Calculated properties

Experimentally, NaOH (Cmcm) has a density of 2.03 g/cm³ and a cohesive energy of 999.75 kJ/mol (enthalpy of atomisation at 298 K). r2SCAN+rVV10 gives NaOH (Pbcm) a ρ_calc of 2.38 g/cm^3, a formation energy ΔEcp relative to the most competing phases of -143 meV atom⁻¹ and a cohesive energy (E_coh) of 3.58 eV atom⁻¹. DFT-PBE predicts that Gd2FeC2Br (Amm2) has a ρ_calc of 7.14 g/cm^3, a formation energy ΔEcp relative to the most competing phases of 24 meV atom⁻¹, a cohesive energy (E_coh) of 5.55 eV atom⁻¹ and a total DOS at the Fermi energy of 0.11 per eV per atom. r2SCAN+U gives cavoite (V3CaO7) a ρ_calc of 3.53 g/cm^3 and a formation energy ΔEcp relative to the most competing phases of -1 meV atom⁻¹. In the lab, YScS3 (orthorhombic, Pna21) shows a density of 3.63 g/cm³ (single crystal, X-ray density). r2SCAN+rVV10 predicts that YScS3 (Cmcm) has a ρ_calc of 3.73 g/cm^3, a formation energy ΔEcp relative to the most competing phases of -6 meV atom⁻¹ and a cohesive energy (E_coh) of 5.89 eV atom⁻¹. DFT-r2SCAN predicts that LiCoH3 (Pm-3m) (no spin) has a ρ_calc of 3.56 g/cm^3, a cohesive energy (E_coh) of 2.87 eV atom⁻¹ and a total DOS at the Fermi energy of 0.23 per eV per atom. DFT-r2SCAN gives cubic NpKO3 (Pm-3m) a ρ_calc of 6.87 g/cm^3, a formation energy ΔEcp relative to the most competing phases of 40 meV atom⁻¹ and a cohesive energy (E_coh) of 5.72 eV atom⁻¹. r2SCAN+D4 gives orthorhombic AcTeBr (Pmmn) a ρ_calc of 5.77 g/cm^3. DFT-r2SCAN predicts that cubic AlZnNiLi (F-43m) has a ρ_calc of 5.32 g/cm^3, a cohesive energy (E_coh) of 3.17 eV atom⁻¹ and a total DOS at the Fermi energy of 0.33 per eV per atom. In the lab, IrS2 (Pnma) shows a density of 8.43 g/cm³ (orthorhombic) and a cohesive energy of 4.77 eV per atom. DFT-r2SCAN gives orthorhombic iridium disulfide (Pnma) a ρ_calc of 8.43 g/cm^3, a formation energy ΔEcp relative to the most competing phases of -52 meV atom⁻¹ and a cohesive energy (E_coh) of 4.86 eV atom⁻¹. DFT-r2SCAN predicts that cubic OsNiLi2H6 (Fm-3m) has a ρ_calc of 5.95 g/cm^3, a formation energy ΔEcp relative to the most competing phases of 135 meV atom⁻¹ and a cohesive energy (E_coh) of 3.16 eV atom⁻¹. DFT-r2SCAN predicts that rhombohedral Au3LaO3 (R-3c) has a ρ_calc of 10.18 g/cm^3, a formation energy ΔEcp relative to the most competing phases of 165 meV atom⁻¹ and a cohesive energy (E_coh) of 4.57 eV atom⁻¹. r2SCAN+U predicts that K2WMoO6 (C2/m) has a ρ_calc of 5.99 g/cm^3. DFT-r2SCAN gives monoclinic ZnBi2F8 (C2/m) a ρ_calc of 6.64 g/cm^3, a formation energy ΔEcp relative to the most competing phases of 25 meV atom⁻¹ and a cohesive energy (E_coh) of 3.77 eV atom⁻¹. DFT-r2SCAN gives hexagonal AlBe3Ni2 (P6/mmm) a ρ_calc of 4.72 g/cm^3, a formation energy ΔEcp relative to the most competing phases of 90 meV atom⁻¹, a cohesive energy (E_coh) of 4.38 eV atom⁻¹ and a total DOS at the Fermi energy of 0.35 per eV per atom. Measurements on Ga2SrAs2 (monoclinic, P2/m) find a density of 5.175 g/cm³ (200 K, X-ray density). DFT-PBE predicts that rhombohedral Ga2SrAs2 (R-3m) has a ρ_calc of 4.96 g/cm^3, a formation energy ΔEcp relative to the most competing phases of 8 meV atom⁻¹, a cohesive energy (E_coh) of 3.20 eV atom⁻¹ and a total DOS at the Fermi energy of 0.006 per eV per atom. r2SCAN+rVV10 predicts that orthorhombic ordered K0.5Na0.5LaO2 (Pmma) has a ρ_calc of 4.79 g/cm^3 and a cohesive energy (E_coh) of 5.59 eV atom⁻¹. r2SCAN+U gives NaAg2CoF6 (Fm-3m) a ρ_calc of 5.49 g/cm^3 and a formation energy ΔEcp relative to the most competing phases of 46 meV atom⁻¹. r2SCAN+rVV10 gives trigonal MoTaTe2Se2 (P-3m1) a ρ_calc of 8.00 g/cm^3, a cohesive energy (E_coh) of 4.75 eV atom⁻¹ and a total DOS at the Fermi energy of 0.325 per eV per atom. DFT-r2SCAN predicts that orthorhombic RuLa6Si3 (Immm) has a ρ_calc of 6.09 g/cm^3, a cohesive energy (E_coh) of 4.96 eV atom⁻¹ and a total DOS at the Fermi energy of 0.75 per eV per atom. r2SCAN+U gives monoclinic AlCoSm2O6 (P21/c) a ρ_calc of 7.63 g/cm^3 and a formation energy ΔEcp relative to the most competing phases of -2 meV atom⁻¹. DFT-r2SCAN predicts that orthorhombic RhCeGe (Pnma) has a ρ_calc of 8.96 g/cm^3, a formation energy ΔEcp relative to the most competing phases of 25 meV atom⁻¹, a cohesive energy (E_coh) of 5.38 eV atom⁻¹ and a total DOS at the Fermi energy of 0.45 per eV per atom. DFT-PBE gives triclinic WLi4O5 (P-1) a ρ_calc of 5.28 g/cm^3, a formation energy ΔEcp relative to the most competing phases of -71 meV atom⁻¹ and a cohesive energy (E_coh) of 5.26 eV atom⁻¹. DFT-r2SCAN predicts that tetragonal BeNiSi (P4/nmm) has a ρ_calc of 5.02 g/cm^3, a cohesive energy (E_coh) of 4.56 eV atom⁻¹ and a total DOS at the Fermi energy of 0.282 per eV per atom. DFT-r2SCAN predicts that rhombohedral AuNa5Sb2 (R-3m) has a ρ_calc of 4.22 g/cm^3, a formation energy ΔEcp relative to the most competing phases of 8 meV atom⁻¹ and a cohesive energy (E_coh) of 2.29 eV atom⁻¹. DFT-r2SCAN gives Hg2NiWO6 (P1) a ρ_calc of 8.43 g/cm^3, a formation energy ΔEcp relative to the most competing phases of 98 meV atom⁻¹ and a cohesive energy (E_coh) of 4.32 eV atom⁻¹. DFT-r2SCAN predicts that hexagonal CuSr2AsF2 (P63/mmc) has a ρ_calc of 5.01 g/cm^3, a formation energy ΔEcp relative to the most competing phases of 53 meV atom⁻¹ and a cohesive energy (E_coh) of 4.56 eV atom⁻¹. DFT-r2SCAN gives orthorhombic GaIr2Pa (Pnma) a ρ_calc of 15.78 g/cm^3, a formation energy ΔEcp relative to the most competing phases of 114 meV atom⁻¹, a cohesive energy (E_coh) of 6.60 eV atom⁻¹ and a total DOS at the Fermi energy of 0.60 per eV per atom. r2SCAN+rVV10 gives Eu2SiSe4 (P21) a ρ_calc of 5.77 g/cm^3, a formation energy ΔEcp relative to the most competing phases of -9 meV atom⁻¹ and a cohesive energy (E_coh) of 4.49 eV atom⁻¹. r2SCAN+D4 predicts that tetragonal SbOF3 (P42/mnm) has a ρ_calc of 4.85 g/cm^3 and a formation energy ΔEcp relative to the most competing phases of 46 meV atom⁻¹. DFT-r2SCAN gives PtAu2Zn2 (I4/mmm) (no spin) a ρ_calc of 15.50 g/cm^3, a cohesive energy (E_coh) of 3.45 eV atom⁻¹ and a total DOS at the Fermi energy of 0.21 per eV per atom. r2SCAN+rVV10 predicts that rhombohedral RbCsO (R3m) has a ρ_calc of 4.41 g/cm^3, a formation energy ΔEcp relative to the most competing phases of 25 meV atom⁻¹ and a cohesive energy (E_coh) of 2.62 eV atom⁻¹. r2SCAN+rVV10 gives tetragonal BaGeAs2 (I-42d) a ρ_calc of 5.35 g/cm^3, a formation energy ΔEcp relative to the most competing phases of 43 meV atom⁻¹ and a cohesive energy (E_coh) of 3.83 eV atom⁻¹.